DFT results

monoclinic Nb6C5(11-1) on top of cubic InP(110) | r2SCAN+rVV10 (remark: this method failed a lab check: work of separation) | ideal work of separation: 2.23 J/m2
cubic Al(110) on top of orthorhombic Ti2Se(100) | r2SCAN+rVV10 | ideal work of separation: 2.54 J/m2 | shortest nearest-neighbour distance across the interface: 2.53 Å | contact potential difference Φ(Al) − Φ(Ti2Se): 0.368 eV